DFT results

PBE+U gives orthorhombic Eu$_{3}$Rh$_{8}$B$_{6}$ (space group Fmmm, no. 69) a calculated gap between filled and empty bands at the mesh's k-points, which can be wider than the band gap (0 if under 0.1 eV) of 0.00 eV.